Within MACE-MPA-0 (machine-learned potential), trigonal Al4As3Ga2N3 (P3m1) is found to have a conventional cell volume of 198.2 Å³ and a number of atoms in the cell of 12.
Within PBEsol, monoclinic Ga2Li2SSe3 (C2) is found to have a conventional cell volume (16 atoms) of 354.0 Å³.
Within PBE+U, triclinic MnO3Rb4 (P-1) is found to have a unit cell volume (16 atoms) of 404.6 Å³.
Within r2SCAN, NaCuBrI (P3m1) is found to have a volume of the conventional unit cell of 123.7 Å³ and a number of atoms in the cell of 4.
L10 AlTi was studied in GAM, where its conventional cell volume equals 31.60 Å³ and its number of formula units Z equals 1.
orthorhombic CuGaSeTe (I212121) was studied in r2SCAN, where its volume of the conventional unit cell (16 atoms) equals 392.5 Å³.
Ca2Pd3Ge (R-3m) was studied in r2SCAN, where its unit cell volume (hexagonal axes, 18 atoms) equals 336.2 Å³.
hexagonal Li2MgPb (P63/mmc) was studied in WC, where its unit-cell volume equals 182.9 Å³ and its number of atoms in the cell equals 8.
tetragonal MgPbSe2 (P4/mmm) was studied in RPBE, where its conventional cell volume (Z = 1) equals 107.6 Å³.
rhombohedral Br3InK (R-3) was studied in optB86b-vdW, where its cell volume (hexagonal axes, 30 atoms) equals 1080 Å³.
Within r2SCAN+rVV10, Cs3RuO4 (Imm2) is found to have a conventional cell volume (16 atoms) of 380.8 Å³.
monoclinic Ca2HfN4Zr (P2/m) was studied in MS-PBEl, where its cell volume V equals 106.6 Å³ and its number of atoms in the cell equals 8.
LuBiV2O8 (I-4) was studied in PBE+U, where its volume of the conventional unit cell (Z = 2) equals 301.6 Å³.
rhombohedral GeHfO3 (R3m) was studied in PBEsol, where its unit cell volume (hexagonal axes) equals 209.3 Å³ and its number of formula units Z equals 3.
Within r2SCAN, tetragonal B2CPd2Y (I4/mmm) is found to have a unit cell volume of 151.9 Å³, a number of formula units Z of 2 and a volume per atom of 12.66 Å³.
Within r2SCAN, orthorhombic Au2Li (Cmcm) is found to have a volume of the unit cell (Z = 4) of 193.3 Å³.
trigonal Ca3NbO9Sn2 (P-3m1) was studied in r2SCAN, where its unit cell volume (15 atoms) equals 195.2 Å³.
Within PET-OMat-S+D3(BJ) (machine-learned potential), tetragonal BaO3Zr (I4/mcm) is found to have a unit cell volume of 298.6 Å³ and a number of atoms in the cell of 20.
BaN2 (C2/c) was studied in r2SCAN, where its conventional cell volume (12 atoms) equals 223.0 Å³.
Within r2SCAN, Y3Ni6Al2 (Im-3m) is found to have a unit cell volume of 700.5 Å³ and a number of atoms in the cell of 44.
Within r2SCAN, rhombohedral BiNa5Tl2 (R3m) is found to have a volume of the conventional unit cell (hexagonal axes) of 655.7 Å³ and a number of atoms in the cell of 24.
Within PBEsol, AgZnGa6 (P4/mmm) is found to have a volume of the conventional unit cell of 136.0 Å³ and a number of formula units Z of 1.
Within r2SCAN, orthorhombic BTaW (Cmcm) is found to have a unit cell volume of 153.7 Å³ and a number of formula units Z of 4.
Within r2SCAN+D4, monoclinic Cl8ISSb (C2/m) is found to have a volume of the unit cell of 1280 Å³, a number of formula units Z of 4 and a volume per atom of 29.08 Å³.